Formula	Space group	Case	Method	Remark	Result
BaAu₅In₂ intermetallic	Immm	-	r2SCAN	-	Re(ε) at 633 nm -9.2; Im(ε) at 633 nm 21
TlFe2AuBr8	P-1	-	r2SCAN+U+rVV10	-	unsigned on-site spin magnetic moment (Fe, w/ SOC) 3.86 μB
KSrReH9	Pnma	-	HSE06	-	calculated band gap including spin-orbit coupling 0.00 eV
lanthanum nickel iridium antimonide (La₂Ni₃IrSb₄)	P-4m2	-	r2SCAN	-	EFG tensor eigenvalue Vzz for La 1.77 ×10²¹ V/m²; EFG asymmetry parameter η at the La site 0.57; magnitude of e²qQ/h at the La site 8.81 MHz; highest ν_NQR(La) 1.82 MHz
CaCu5-type ThNi₅	-	Vac_Th×, μ_Th at the Th-rich limit	r2SCAN	-	defect formation energy without geometry optimisation 5.63 eV; change in net magnetic moment 2.1 μB
ordered TiGe₀.₁₂₅Si₀.₈₇₅	P-1	-	r2SCAN	-	RMS atomic displacement (Si, a axis, 298 K) 0.066 Å; rms displacement of Si along the b axis at 298 K 0.066 Å; rms displacement of Si along c at 298 K 0.061 Å
Ti₂Ni₄GaAl intermetallic	P-3m1	-	r2SCAN	-	plasma energy 4.04 eV; Fermi-surface rms average of vF 3.46 ×10⁵ m/s; figure of merit ρ0λ 11.1 ×10⁻¹⁶ Ω m²; minimum plasma energy ħω_p 3.27 eV; max. plasma freq. 4.37 eV; product of bulk resistivity and mean free path (ρ0λ) along the optimal axis 9.70 ×10⁻¹⁶ Ω m²
FePd (iron palladium)	I4₁/amd	+1% biaxial (001) strain at constant perpendicular cell length	PET-OMat-S (machine-learned potential)	-	strain energy Es 2.854 meV/atom; mean in-plane stress σ∥ (positive = tensile) 3.218 GPa
GdYScSbO₇	Imma	-	r2SCAN	-	calculated VBM–CBM gap 3.7 eV
potassium zinc arsenide (K₄ZnAs₂)	R-3m	-	HSE06 with spin–orbit coupling	-	undoped Seebeck coefficient α at 900 K (scattering rate ∝ DOS) -727 μV/K
Ni₅O₅·H₂O	P-1	-	r2SCAN+U+rVV10	-	compression modulus 118 GPa
amorphous MgAl2O4	-	interstitial B, mean over sites, Fermi level at the valence band's top, against α-rhombohedral B	r2SCAN	the same calculation in HSE06 failed its lab check; a learned potential made the glass	ΔHf of the defect, charge state +3 -5.97 eV; ΔHf of the defect, charge state +2 -2.46 eV; ΔHf of the defect, charge state +1 0.07 eV
Cu₂MgSnSe₄ (copper magnesium tin selenide)	I-42m	-	r2SCAN	-	EFG tensor eigenvalue Vzz for Cu -0.56 ×10²¹ V/m²; EFG asymmetry parameter η at the Cu site 0.00; magnitude of e²qQ/h at the Cu site 3.00 MHz; highest ν_NQR(Cu) 1.50 MHz; EFG tensor eigenvalue Vzz for Mg 0.092 ×10²¹ V/m²; EFG asymmetry parameter η at the Mg site 0.00
Nb4Fe2In5	P2/m	-	r2SCAN	-	max. atomic-sphere spin moment ms 2.02 μB
CoNi intermetallic	Pmma	pressure: 20 GPa	PBEsol	-	isotropic Poisson ratio (VRH) 0.316; longitudinal sound velocity vl (polycrystalline) 7.137 km s⁻¹; transverse wave speed cT in a polycrystalline solid 3.703 km s⁻¹; θD from the mean sound velocity 578.8 K
Fe₁₃Co₃ intermetallic	Pm-3m	(111) face	r2SCAN	-	specific surface energy 2.8 J/m^2
potassium sodium vanadium oxide (KNa₂VO₄)	I-42m	pressure: 5 GPa	vdW-DF3-opt2	-	volume per atom 14 Å^3/atom
Sr₆Au₅ intermetallic	Immm	-	r2SCAN	-	number of 5d electrons per gold atom in filled states 9.9; centre of gravity of the occupied Au 5d states with respect to the Fermi energy -4.68 eV
K₂Ga₂O(BO₃)₂	P321	-	r2SCAN	-	EFG tensor eigenvalue Vzz for B 2.63 ×10²¹ V/m²; EFG asymmetry parameter η at the B site 0.01; magnitude of e²qQ/h at the B site 2.58 MHz; highest ν_NQR(B) 1.29 MHz
CoNi5	P-62m	on the lattice of CoPd5	SevenNet-0 (machine-learned potential)	-	softest optical mode frequency at q = 0 (negative if unstable) -39.52 cm⁻¹
Sc₆P₂OS₃	C2/m	-	r2SCAN	-	mean Sc Bader volume 10.6 Å3; mean P Bader volume 25.7 Å3; mean O Bader volume 14.8 Å3; mean S Bader volume 24.8 Å3
AuAsOS	P2₁	-	HSE06	-	calculated VBM–CBM gap 2.9 eV
cubic pyrochlore bismuth pyrotitanate	-	p-type conduction	HSE06 with spin–orbit coupling	-	max. power factor/τ (T = 300 K) 38 ×10¹⁰ W/(m K² s); max. power factor/τ (T = 600 K) 44 ×10¹⁰ W/(m K² s); max. power factor/τ (T = 900 K) 46 ×10¹⁰ W/(m K² s)
RbErGeBr₆	P312	-	r2SCAN+rVV10	-	splitting of the top two valence bands 0.91 eV
Fr₂SiSe₄	C2/m	-	r2SCAN+rVV10	-	calculated VBM–CBM gap 2.2 eV
ZrNi₂Au intermetallic	I-4m2	-	r2SCAN	-	volume-normalised absorption cross-section of a small spherical particle in water over 400–700 nm 7.9 μm²/μm³; volume-normalised absorption cross-section of a small spherical particle in water over 700–1350 nm 3.1 μm²/μm³
sodium chromium zirconium sulfide (Na₃CrZr₂S₆)	C2/m	-	r2SCAN	-	saturation magnetic polarisation Js 0.15 T; spin polarization at EF -84 %
copper zinc tungsten oxide (CuZn₂WO₆)	P2₁/c	-	r2SCAN	-	Cu–O nearest-neighbor distance 1.84 Å; W–O nearest-neighbor distance 1.88 Å; Zn–O nearest-neighbor distance 1.99 Å
K₂LiV₅O₁₄·5H₂O	P-1	-	r2SCAN	-	volume per atom 11 Å^3/atom
WIrCo₂ intermetallic	Ama2	Mn_Co (next to 6 Co, 2 Ir and 4 W), substituted fraction x = 1/16	HSE06	doubtful	net spin magnetic moment per cell 20.45 μB
BaCeO3	Imma	-	r2SCAN	-	Fröhlich electron-phonon coupling parameter for holes 3.23; polaron binding energy for holes 202 meV; polaron mass for holes 3.2 m_0; mean polar LO phonon energy 60 meV
CeCuGe2	Cmcm	-	r2SCAN	-	number of 5d electrons per cerium atom in filled states 2.2; centre of gravity of the occupied Ce 5d states with respect to the Fermi energy -2.83 eV; number of 4f electrons per cerium atom in filled states 1.2; centre of gravity of the occupied Ce 4f states with respect to the Fermi energy -0.45 eV; number of 3d electrons per copper atom in filled states 9.7; centre of gravity of the occupied Cu 3d states with respect to the Fermi energy -3.86 eV